First-principles data

1. amorphous GeAsTeSe (atomic ratio Ge:As:Te:Se = 24:7:29:40): r2SCAN+rVV10 (remark: a learned potential made the glass) ρ 4.716 g/cm^3, Young's modulus E 17.527 GPa, average atomic coordination 2.560, bond length averaged over all bonds 2.497 angstrom, formation energy E_f -0.075 eV/atom
2. rhombohedral bismuth telluride, n-type carriers: HSE06 + SOC Seebeck coefficient at 900 K and a carrier concentration of 1e+19 cm⁻³ -22 μV K⁻¹, Seebeck coefficient at 900 K and a carrier concentration of 1e+20 cm⁻³ -102 μV K⁻¹
3. ScBe2SmS5 (space group Pnma): r2SCAN+rVV10 (remark: 4f moments left out) total magnetic moment per atom 0.00 μ_B/atom
4. amorphous Si oxynitride with 14% N: r2SCAN+rVV10 (remark: a learned potential made the glass; the cells have voids) high-frequency dielectric constant 2.36, zero-frequency dielectric constant 4.30
5. amorphous Nb–Zr–Ti–Hf–O (17.6 at.% Nb, 9.1 at.% Zr, 2.1 at.% Ti, 1.5 at.% Hf and 69.6 at.% O): r2SCAN+rVV10 (remark: a learned potential made the glass) ρ 4.882 g/cm^3, Young's modulus E 89.633 GPa, average cation CN 5.930, bond length averaged over all bonds 2.019 angstrom, formation energy E_f -3.132 eV/atom
6. SnRh2Sr (space group P6_3/mmc): r²SCAN perceptual lightness L* 73, CIELAB red-green coordinate a* 8, b* -4, CIELAB chroma C* 9
7. CdTe(110) (F-43m)/NdPO4(001) (P2_1/c) stack: r2SCAN+rVV10 with HSE06 band edges (remark: 4f levels left out) valence band offset E_v(CdTe) − E_v(NdPO4) 3.45 eV, conduction band offset E_c(CdTe) − E_c(NdPO4) -2.78 eV
8. Mg2Tb3B4 (space group P-3m1): r2SCAN+rVV10 (remark: 4f levels left out) calculated band-gap energy 0.00 eV
9. ordered Mo0.5W0.5Pt2 (space group Pmmm), 1:1 superlattice: DFT-LDA (remark: doubtful: it includes the strain energy of another functional's geometry) enthalpy of formation -0.39 eV/atom
10. SnCu4P10 (space group R3m): r²SCAN sum of the elastic compliance constants s11 and s12 at 0 K 6.11 1/TPa, compliance coefficient S13 (0 K) -0.60 1/TPa, compliance coefficient S33 (0 K) 5.53 1/TPa
11. GaMoSc (space group Imma): r²SCAN (remark: metallic, and in good metals electrons carry most of the heat) ratio of bulk modulus to shear modulus 1.92, longitudinal sound velocity 5.90 km/s, transverse wave speed c_T 3.27 km/s, mean acoustic wave velocity 3.65 km/s, Debye temperature (Θ_D) 418 K, lower limit of lattice thermal conductivity 1.0 W/(m K)
12. AgLiTe (space group F-43m): HSE calculated band-gap energy 1.64 eV
13. C12H8MnN4S2 (space group C2/c): r2SCAN+rVV10 E_hull 216 meV per atom, cohesion energy 5.21 eV/atom, mass density 1.73 g/cm^3
14. alpha-sodium thioantimonate: BLYP highest zone-centre mode frequency (LO/TO splitting included) 361 cm⁻¹
15. BeCd3S4 (space group I-42m), start: r²SCAN: GW (G₀W₀@r2SCAN) calculated band-gap energy 3.17 eV
16. Cu3TaTe2Se2 (space group Cmm2), at 300 K: r2SCAN+rVV10 phonon frequency below which 50% of the heat is carried for a grain size of 100 nm 40 cm⁻¹, phonon frequency below which 90% of the heat is carried for a grain size of 100 nm 70 cm⁻¹
17. SbAsO4 (space group P2_1/c): r²SCAN calculated lowest direct bandgap including spin-orbit interaction 3.64 eV
18. AlZnRh4Sc2 (space group R-3m), using the Sc2Rh4ZnSn cell parameters: r²SCAN compression modulus 137 GPa
19. PtOF2 (space group Pca2_1), Pt self-interstitial: r2SCAN+rVV10 with HSE06 band edges (remark: further charges may be stable) 0–0 transition energy for electron capture starting from charge state +3 1.96 eV, lattice reorganization energy λ (e⁻ capture, initial q = +3) 0.45 eV, mean phonon energy ħω for electron capture at q = +3 29 meV, lower bound on the Huang–Rhys factor S for electron capture in charge state +3 15.5, classical NMP barrier (e⁻ capture, initial charge state +3) 1.24 eV, vertical emission energy for radiative electron capture by the +3 state 1.50 eV
20. PtIr2W2B5 (space group Imm2): r²SCAN imaginary part of the interband dielectric function at 0.5 eV 63, imaginary part of the interband dielectric function at 0.75 eV 47, imaginary part of the interband dielectric function at 1 eV 36, imaginary part of the interband dielectric function at 1.25 eV 28, imaginary part of the interband dielectric function at 1.5 eV 26, imaginary part of the interband dielectric function at 2 eV 22
21. yavapaiite-type BaHfP2O8: r²SCAN band-gap shift per unit pressure 64.3 meV/GPa, calculated bandgap volume deformation potential α_V -3.49 eV, bulk modulus 54.3 GPa
22. TaLiO2 (space group P6_3/mmc), C-on-O substitution, growth conditions most conducive to defect formation: r2SCAN with HSE06 band edges E_f(q = -2, E_F = E_VBM) 4.91 eV
23. MgCaSrSbAs (space group Cmc2_1): r2SCAN+rVV10 a-axis hole effective mass 0.41 m_e, effective hole mass along the crystallographic c axis 2.1 m_e, hole effective mass along [010] 2.2 m_e
24. IrCo2Mo (space group Cmcm): r²SCAN elastic stiffness C11 447 GPa, elastic stiffness C12 203 GPa, elastic stiffness C13 161 GPa, elastic stiffness C22 476 GPa, elastic stiffness C23 125 GPa, elastic stiffness C33 492 GPa